Within DFT (PBEsol), HfCaO<sub>3</sub> [R-3] is found to have a shear sound speed (polycrystalline) of 3.081 km s⁻¹ and a Θ<sub>D</sub> (elastic) of 433.0 K.
Within DFT (r2SCAN), VCr<sub>2</sub>S<sub>4</sub> [C2/m] (remark: without LO-TO splitting) is found to have a maximum zone-center phonon frequency (no LO-TO splitting) of 381 1/cm.
CuY<sub>3</sub>GeSe<sub>7</sub> [P6<sub>3</sub>] (calculated at 600 K) was studied in DFT (r2SCAN), where its median heat-carrier MFP equals 12 nm, its median group speed of heat-conducting phonon modes equals 2.2 km s⁻¹ and its median heat-carrier lifetime equals 4.6 ps.
Within DFT (PBEsol), MoTi<sub>2</sub>Zr [P4/mmm] is found to have a DOS near E<sub>F</sub> (about ±0.2 eV) of 1.589 states/eV per atom, an average Fermi velocity of 2.942 10⁵ m/s, a ħω_p (directional average) of 5.135 eV, an intraband plasma frequency ω<sub>p</sub> (E ∥ ab) of 5.538 eV, a c-axis unscreened plasma energy of 4.215 eV and a bulk resistivity × MFP, directional mean of 6.365 10⁻¹⁶ Ω m².
SnTeS<sub>4</sub> [P2/m] was studied in rev-vdW-DF2, where its lowest q = 0 optical phonon frequency ν<sub>opt</sub> (minus sign if imaginary) equals 63.10 1/cm.
Cr<sub>5</sub>Si<sub>3</sub> [I4/mcm] was studied in DFT (r2SCAN), where its (ρλ)_max (worst transport axis) equals 56.5 ×10⁻¹⁶ Ω m².
IrRh<sub>2</sub>ScB [P4/mmm] was studied in DFT (r2SCAN), where its absorption cross section per unit volume of a small sphere in water from 400 to 700 nm equals 9.2 μm²/μm³ and its absorption cross section per unit volume of a small sphere in water from 700 to 1350 nm equals 3.6 μm²/μm³.
Within DFT (r2SCAN), GaZnNaF<sub>6</sub> [P-31c] is found to have a main component V<sub>zz</sub> of the EFG tensor at Na of -0.051 ×10²¹ V/m², an EFG asymmetry (Na) of 0.00, a Na quadrupolar coupling constant C<sub>Q</sub> (absolute value) of 0.129 MHz, a position of the highest-frequency peak in the sodium NQR spectrum of 0.064 MHz, a main component V<sub>zz</sub> of the EFG tensor at Zn of 2.19 ×10²¹ V/m² and an EFG asymmetry (Zn) of 0.00.
BaSrCa2Se4 [P2/m] (T = 600 K) was studied in r²SCAN+rVV10, where its a-axis phonon thermal conductivity κ<sub>ph</sub> equals 2.5 W/mK, its κ<sub>L</sub> along b equals 2.8 W/mK and its c-axis lattice thermal conductivity equals 2.5 W/mK.
Within HSE06+SOC, Bi<sub>2</sub>Sr<sub>4</sub>O [P2<sub>1</sub>/m] is found to have an intrinsic S(300 K) along the σ<sub>max</sub> axis of -58 μV/K, an intrinsic S(600 K) along the σ<sub>max</sub> axis of -111 μV/K, an intrinsic S(900 K) along the σ<sub>max</sub> axis of -142 μV/K, a thermopower S at 300 K (undoped, direction of second-highest electrical conductivity) of -208 μV/K, a thermopower S at 600 K (undoped, direction of second-highest electrical conductivity) of -170 μV/K and a thermopower S at 900 K (undoped, direction of second-highest electrical conductivity) of -148 μV/K.
Within DFT (r2SCAN), Cu<sub>6</sub>BaGe<sub>2</sub>S<sub>8</sub> [Pbcm] is found to have a main component V<sub>zz</sub> of the EFG tensor at Ba of -9.24 ×10²¹ V/m², an EFG asymmetry (Ba) of 0.48, a Ba quadrupolar coupling constant C<sub>Q</sub> (absolute value) of 52.7 MHz and a position of the highest-frequency peak in the barium NQR spectrum of 27.4 MHz.
Within DFT (r2SCAN), SnMgF<sub>4</sub> [P-1] is found to have a ΔE<sub>hull</sub> of 27 meV/atom, a cohesion energy of 4.51 eV per atom, a density ρ of 4.54 g cm⁻³ and a formation energy per atom including spin-orbit coupling of -3.088 eV per atom.
Within DFT (r2SCAN), Mg2TeS4 [Fdd2] is found to have a ΔE<sub>hull</sub> of 92 meV/atom, a cohesion energy of 3.37 eV per atom, a density ρ of 3.35 g cm⁻³ and a formation energy per atom including spin-orbit coupling of -0.860 eV per atom.
Within r²SCAN+U, MoFe<sub>2</sub>Ba<sub>3</sub>O<sub>9</sub> [P-3m1] is found to have a modulus of rigidity of 73.4 GPa, a Young's modulus of 188 GPa, a Poisson's ratio (μ) of 0.28, a density ρ of 6.41 g cm⁻³, a bulk modulus B of 144 GPa and a universal anisotropy factor A<sub>U</sub> of 0.97.
Within r²SCAN+SOC, electrons in Sc2GeO5 [C2/c] is found to have a maximum power factor per unit relaxation time (PF/τ) at 600 K of 10 ×10¹⁰ W/(m K² s) and a maximum power factor per unit relaxation time (PF/τ) at 900 K of 12 ×10¹⁰ W/(m K² s).
the Co<sub>4</sub>MgTb (110) surface [F-43m] (TbMgCo<sub>2</sub>-terminated, with 2 Co beneath and, on the other side, terminated by 2 Co, with TbMgCo<sub>2</sub> beneath) was studied in DFT (r2SCAN), where its averaged surface energy E<sub>surf</sub> equals 1.78 J m-2 and its isotropic part of the mean tensile surface stress equals 1.0 N/m.